## SrLa2F8 (#8)
r2SCAN results
main component Vzz of the EFG tensor at Sr: 6.13 ×10²¹ V/m²
EFG asymmetry parameter η at the Sr site: 0.10
absolute value of the nuclear quadrupole coupling constant of strontium: 45.2 MHz
highest nuclear quadrupole resonance frequency of strontium: 7.52 MHz
main component Vzz of the EFG tensor at La: 13.4 ×10²¹ V/m²
EFG asymmetry parameter η at the La site: 0.20

## CaIn2Si2O8 (#14)
r²SCAN shifted to the HSE06 gap results
refractive index at 589 nm for light polarized at 12° to a: 1.66
RI at 589 nm (12° from the c axis): 1.68
nb(589 nm): 1.70

## LuBi3O6 (#148), point defect V_O, site 18f at 0.02 0.17 0.87, in the growth that favours it most
r²SCAN with HSE06 band edges results
remark: further charges may be stable
defect formation energy of the +2 charge state for EF at the valence band edge: -2.76 eV
defect formation energy of the +1 charge state for EF at the valence band edge: -0.28 eV
defect formation energy of the 0 charge state for EF at the valence band edge: 1.97 eV

## SbS2 (#12), holes in the valence band
r²SCAN + SOC results
remark: The undoped crystal's own electrons and holes change the coefficient by 10 μV/K or more up to 10¹⁹ per cm³ at 900 K, and the second set's often at heavier doping and lower temperature too. Those values hang on the gap, and on giving electrons and holes the same relaxation time. r2SCAN usually makes a gap too narrow. HSE06 gives these bands a gap of 1.34 eV
Seebeck coefficient α for a doping density of 1e+18/cm³ at 600 K: 722 μV K⁻¹
Seebeck coefficient α for a doping density of 1e+19/cm³ at 600 K: 525 μV K⁻¹
Seebeck coefficient α for a doping density of 1e+20/cm³ at 600 K: 332 μV K⁻¹
Seebeck coefficient α for a doping density of 1e+21/cm³ at 600 K: 154 μV K⁻¹

## Fe2In2O7 (Fd-3m)
r²SCAN+U results
vibrational Helmholtz free energy at 50 K: 57 meV per atom
vibrational Helmholtz free energy at 100 K: 55 meV per atom
vibrational Helmholtz free energy at 200 K: 44 meV per atom
vibrational Helmholtz free energy at 298 K: 25 meV per atom
vibrational Helmholtz free energy at 600 K: -72 meV per atom
vibrational Helmholtz free energy at 1000 K: -257 meV per atom

## Au4SnBi (F-43m)
r2SCAN results
Bi 6s orbital occupancy per atom: 2.0
bismuth 6s band centre (filled states only, Fermi level at zero): -10.85 eV
Bi 6p orbital occupancy per atom: 3.1
bismuth 6p band centre (filled states only, Fermi level at zero): -3.26 eV

## Ti3Nb3Sb2 (#25)
r2SCAN results
3d-projected local density of states at the Fermi level per eV per titanium atom: 1.51
4d-projected local density of states at the Fermi level per eV per niobium atom: 1.18
5s-projected local density of states at the Fermi level per eV per antimony atom: 0.022
5p-projected local density of states at the Fermi level per eV per antimony atom: 0.15

## TiFe4Be8 (#139)
r2SCAN results
magnetic moment per atom: 0.60 μB/atom

## interface between In(101) and Ti-terminated CaTiO3(010)
r²SCAN+rVV10 with HSE06 band edges results
n-type SBH: 0.31 eV

## CsCmO2 (#194)
r²SCAN shifted to the HSE06 gap results
refractive index in the long-wavelength limit: 2.01
high-frequency dielectric constant: 4.05
n at 589 nm: 2.07
birefringence in the long-wavelength limit: 0.075
birefringence (λ = 589 nm): 0.082
reciprocal dispersive power: 26

## KAsClF3 (#2)
r2SCAN results
K/μ: 2.12
compressional wave velocity: 3.14 km s⁻¹
sound velocity vT (shear mode): 1.69 km s⁻¹
average sound velocity: 1.89 km s⁻¹
Debye temp.: 210 K
minimum lattice thermal conductivity: 0.51 W/mK

## LuMn2O6 (P-31m)
PBEsol results
V/N: 10.7 A^3/atom